Calculated properties

* triclinic AgF12Ta2 (#2): r2SCAN+D3(BJ) unit cell volume (15 atoms) 215.1 Å³
* rhombohedral As2B5NP2 (#160): GFN1-xTB (tight binding) unit cell volume (hexagonal axes, Z = 3) 338.0 Å³
* cubic Ba2NiO6Sb (#225): r²SCAN unit cell volume (40 atoms) 516.2 Å³, volume per atom 12.90 Å³
* monoclinic Ag2Cu6IrPt (#6): LDA cell volume (Z = 1) 128.2 Å³
* orthorhombic N3Nb2Zr (#71): BLYP volume of the unit cell 141.5 Å³, number of formula units Z 2
* trigonal Be2CdN2 (#164): PET-MAD-S 1.6 (machine-learned potential) unit-cell volume (Z = 1) 44.38 Å³
* Mg2HgTe3 (I-4m2): r2SCAN+rVV10 volume of the unit cell 406.0 Å³, number of formula units Z 2
* Ge2InSbSe5 (R3m): r2SCAN+rVV10 conventional cell volume (hexagonal axes, 27 atoms) 677.7 Å³
* NaPrSnO4 (Pmc21): r²SCAN unit-cell volume 191.7 Å³, number of atoms in the cell 14
* rock-salt cadmium sulfide: r2SCAN+D4 unit cell volume 161.0 Å³, number of atoms in the cell 8
* triclinic AuCuIn2Pd6 (#2): PBEsol unit-cell volume (Z = 2) 308.4 Å³, volume per atom 15.42 Å³
* monoclinic CuRhTi (#15): r²SCAN cell volume (Z = 4) 166.0 Å³